DFT results

- C4H3N3O4Zn (space group #29): r2SCAN+rVV10 mean Bader basin volume (Zn) 10.3 Å³, mean Bader basin volume (C) 8.6 Å³, mean Bader basin volume (O) 16.3 Å³, mean Bader basin volume (N) 11.8 Å³, mean Bader basin volume (H) 5.9 Å³
- ZrTe6Cl6 (space group Pbcm): r2SCAN+rVV10 mean Bader basin volume (Zr) 11.7 Å³, mean Bader basin volume (Te) 33.5 Å³, mean Bader basin volume (Cl) 30.3 Å³
- CsCdCmSe3 (space group Cmcm): r2SCAN+rVV10 mean Bader basin volume (Cs) 38.3 Å³, mean Bader basin volume (Cd) 20.1 Å³, mean Bader basin volume (Cm) 20.5 Å³, mean Bader basin volume (Se) 37.4 Å³
- Am2AtBr3 (space group #186): r2SCAN+rVV10 mean Bader basin volume (Am) 24.8 Å³, mean Bader basin volume (At) 52.6 Å³, mean Bader basin volume (Br) 39.8 Å³
- Ag2Mn3O8 (space group #12): r2SCAN+U mean Bader basin volume (Ag) 16.2 Å³, mean Bader basin volume (Mn) 6.7 Å³, mean Bader basin volume (O) 11.7 Å³
- SrNi6Si4 (space group #187): DFT (r2SCAN) mean Bader basin volume (Sr) 15.2 Å³, mean Bader basin volume (Ni) 12.4 Å³, mean Bader basin volume (Si) 13.1 Å³
- Mn4OF6 (space group P42/nmc): r2SCAN+U mean Bader basin volume (Mn) 10.2 Å³, mean Bader basin volume (O) 15.4 Å³, mean Bader basin volume (F) 12.7 Å³
- ErCrTeO6 (space group #163): r2SCAN+U mean Bader basin volume (Er) 13.0 Å³, mean Bader basin volume (Cr) 7.7 Å³, mean Bader basin volume (Te) 8.4 Å³, mean Bader basin volume (O) 13.2 Å³
- C14H14CuN4O6 (space group #2): r2SCAN+rVV10 mean Bader basin volume (Cu) 9.2 Å³, mean Bader basin volume (C) 8.4 Å³, mean Bader basin volume (O) 15.7 Å³, mean Bader basin volume (N) 16.7 Å³, mean Bader basin volume (H) 6.3 Å³
- Mn8Ge2B3 (space group #59): DFT (r2SCAN) mean Bader basin volume (Mn) 10.9 Å³, mean Bader basin volume (Ge) 17.7 Å³, mean Bader basin volume (B) 9.1 Å³
- Ru5Pt7 (space group #8): DFT (r2SCAN) mean Bader basin volume (Ru) 13.0 Å³, mean Bader basin volume (Pt) 15.6 Å³
- In5Se (space group P4/mmm): DFT (r2SCAN) mean Bader basin volume (In) 26.2 Å³, mean Bader basin volume (Se) 26.3 Å³
- Ca2YGa4 (space group Immm): DFT (r2SCAN) mean Bader basin volume (Ca) 15.8 Å³, mean Bader basin volume (Y) 17.7 Å³, mean Bader basin volume (Ga) 29.3 Å³
- AgF (space group P-6m2): DFT (r2SCAN) mean Bader basin volume (Ag) 16.7 Å³, mean Bader basin volume (F) 11.6 Å³
- NaEu(SO4)2 (space group #11): DFT (r2SCAN) mean Bader basin volume (Na) 8.7 Å³, mean Bader basin volume (Eu) 15.0 Å³, mean Bader basin volume (S) 3.4 Å³, mean Bader basin volume (O) 15.8 Å³
- YZrGa4 (space group #71): DFT (r2SCAN) mean Bader basin volume (Y) 15.8 Å³, mean Bader basin volume (Zr) 17.1 Å³, mean Bader basin volume (Ga) 20.4 Å³
- Ba4FeTa10O30 (space group #44): r2SCAN+U mean Bader basin volume (Ba) 22.8 Å³, mean Bader basin volume (Fe) 10.3 Å³, mean Bader basin volume (Ta) 9.0 Å³, mean Bader basin volume (O) 13.8 Å³
- Zr2V3Fe (space group #166): DFT (r2SCAN) mean Bader basin volume (Zr) 15.7 Å³, mean Bader basin volume (V) 15.4 Å³, mean Bader basin volume (Fe) 19.2 Å³
- BSCCO-2223 (Sr2Ca2Bi2Cu3O10): r2SCAN+U mean Bader basin volume (Sr) 16.1 Å³, mean Bader basin volume (Ca) 10.9 Å³, mean Bader basin volume (Bi) 23.3 Å³, mean Bader basin volume (Cu) 10.0 Å³, mean Bader basin volume (O) 13.5 Å³
- LaMgPd2Ga2 (space group #164): DFT (r2SCAN) mean Bader basin volume (La) 24.1 Å³, mean Bader basin volume (Mg) 5.7 Å³, mean Bader basin volume (Pd) 24.3 Å³, mean Bader basin volume (Ga) 20.1 Å³
- Ba3Zn2Sn7 (space group #65): DFT (r2SCAN) mean Bader basin volume (Ba) 28.0 Å³, mean Bader basin volume (Zn) 19.9 Å³, mean Bader basin volume (Sn) 33.4 Å³
- AgNb2Te4 (space group #6): r2SCAN+rVV10 mean Bader basin volume (Ag) 23.2 Å³, mean Bader basin volume (Nb) 15.8 Å³, mean Bader basin volume (Te) 31.6 Å³
- Zr2Fe2Al (space group #65): DFT (r2SCAN) mean Bader basin volume (Zr) 15.6 Å³, mean Bader basin volume (Fe) 17.4 Å³, mean Bader basin volume (Al) 19.6 Å³
- C14H12ClN3OS (space group P-1): r2SCAN+rVV10 mean Bader basin volume (C) 9.6 Å³, mean Bader basin volume (H) 5.5 Å³, mean Bader basin volume (O) 17.3 Å³, mean Bader basin volume (N) 14.2 Å³, mean Bader basin volume (S) 29.5 Å³, mean Bader basin volume (Cl) 31.0 Å³
- Co4NiPt (space group #47): DFT (r2SCAN) mean Bader basin volume (Co) 10.5 Å³, mean Bader basin volume (Ni) 11.1 Å³, mean Bader basin volume (Pt) 16.6 Å³
- Hf2TaTe6 (space group #12): r2SCAN+rVV10 mean Bader basin volume (Hf) 14.7 Å³, mean Bader basin volume (Ta) 16.1 Å³, mean Bader basin volume (Te) 37.6 Å³
- La2RhPt9 (space group #65): DFT (r2SCAN) mean Bader basin volume (La) 19.9 Å³, mean Bader basin volume (Rh) 16.6 Å³, mean Bader basin volume (Pt) 18.4 Å³
- Y4InSnN2 (space group P-6m2): DFT (r2SCAN) mean Bader basin volume (Y) 15.8 Å³, mean Bader basin volume (In) 36.3 Å³, mean Bader basin volume (Sn) 35.1 Å³, mean Bader basin volume (N) 16.7 Å³
- LiMgAlH6 (space group P42nm): DFT (r2SCAN) mean Bader basin volume (Li) 3.4 Å³, mean Bader basin volume (Mg) 5.8 Å³, mean Bader basin volume (Al) 4.5 Å³, mean Bader basin volume (H) 11.0 Å³
- Rh2PtZn3 (space group P4/mmm): DFT (r2SCAN) mean Bader basin volume (Rh) 16.1 Å³, mean Bader basin volume (Pt) 18.2 Å³, mean Bader basin volume (Zn) 10.2 Å³
- C5H10N7NaO2 (space group #2): r2SCAN+rVV10 mean Bader basin volume (Na) 8.9 Å³, mean Bader basin volume (C) 8.0 Å³, mean Bader basin volume (O) 20.0 Å³, mean Bader basin volume (N) 13.4 Å³, mean Bader basin volume (H) 4.4 Å³
- Y6CS5 (space group #12): DFT (r2SCAN) mean Bader basin volume (Y) 15.0 Å³, mean Bader basin volume (C) 21.6 Å³, mean Bader basin volume (S) 26.9 Å³